{"compound": "Ti3VPt12", "space_group": "P4/mmm", "method": "r²SCAN", "cell volume [Å³]": 240.5, "number of atoms in the cell": 16}
{"compound": "Zn3PBrI2", "space_group": "Pm, No. 6", "method": "PBEsol", "volume of the unit cell [Å³]": 195.2, "number of formula units Z": 1, "volume per atom [Å³]": 27.89}
{"compound": "LiMgPt4", "space_group": "P-6", "method": "PBEsol", "unit cell volume [Å³]": 87.68, "number of atoms in the cell": 6, "volume per atom [Å³]": 14.61}
{"compound": "orthorhombic molybdenum hemicarbide", "method": "LDA", "unit cell volume [Å³]": 144.1, "number of formula units Z": 4}
{"compound": "Co2RuSn", "space_group": "Fm-3m, No. 225", "method": "r²SCAN", "volume of the unit cell (16 atoms) [Å³]": 223.4}
{"compound": "ZrPtGe", "space_group": "Pnma, No. 62", "method": "PBEsol", "unit cell volume (Z = 4) [Å³]": 201.5}
{"compound": "SnSi4C5", "space_group": "I-4, No. 82", "method": "LDA", "unit cell volume [Å³]": 218.9, "number of atoms in the cell": 20}
{"compound": "Ni3Be4", "space_group": "P4_2/mnm, No. 136", "method": "r²SCAN", "unit-cell volume [Å³]": 129.5, "number of formula units Z": 2, "volume per atom [Å³]": 9.250}
{"compound": "BaPtGa", "space_group": "P-6m2, No. 187", "method": "BLYP", "volume of the conventional unit cell (Z = 1) [Å³]": 86.38}
{"compound": "HfZr2O6", "space_group": "C2, No. 5", "method": "PBE", "cell volume [Å³]": 456.5, "number of formula units Z": 2, "volume per atom [Å³]": 25.36}
{"compound": "anti-Th3P4-type La4Sb3", "method": "r²SCAN", "unit cell volume [Å³]": 919.5, "number of atoms in the cell": 28, "volume per atom [Å³]": 32.84}
{"compound": "Rb4WRe2O12", "space_group": "P-3m1, No. 164", "method": "r²SCAN", "volume of the unit cell [Å³]": 744.0, "number of formula units Z": 2}
{"compound": "Ti2TaN3", "space_group": "Immm, No. 71", "method": "AM05", "cell volume [Å³]": 116.7, "number of atoms in the cell": 12, "volume per atom [Å³]": 9.728}
{"compound": "TaCoNi2", "space_group": "Fmmm, No. 69", "method": "HSE06", "unit cell volume (Z = 4) [Å³]": 188.8}
{"compound": "Rh4Ni", "space_group": "Immm, No. 71", "method": "HSE06", "unit cell volume (10 atoms) [Å³]": 129.7}
{"compound": "Li7Pt4Bi4", "space_group": "P-43m, No. 215", "method": "r2SCAN+rVV10", "unit-cell volume (15 atoms) [Å³]": 265.8, "volume per atom [Å³]": 17.72}